Calculated properties

* tetragonal Sr3Ni2H9 (space group I4/mmm, tetragonal): r²SCAN mass of H2 liberated in step 1 per unit mass of starting material 0.09 %
* CaAg2S2 (space group P-3m1): r²SCAN phonon cut-off frequency ν_max 301 cm-1, zone-center wavenumber ν_LO of the highest longitudinal mode 293 cm-1, phonon band center 147 cm-1, first-moment Debye temperature 281 K, largest gap in the vibrational density of states (VDOS) 0 cm-1, ZPE 27.3 meV per atom
* smithsonite (ZnCO3) (space group R-3c): HSE06 with spin-orbit coupling where it matters, at 300 K n-type DOS effective mass m_d* at the HSE06 level 1.15 m0
* monoclinic MnCo2 (space group C2/m, monoclinic): r²SCAN Bader volume averaged over Mn sites 11.4 Å³, Bader volume averaged over Co sites 12.1 Å³